First-principles data

Q: What does r²SCAN give for Mg₂HfIn intermetallic (P4/mmm)?
A: The 400–700 nm absorption cross section per volume of a sphere in water in the small-particle limit is 16 μm²/μm³ and the 700–1350 nm absorption cross section per volume of a sphere in water in the small-particle limit is 5.1 μm²/μm³.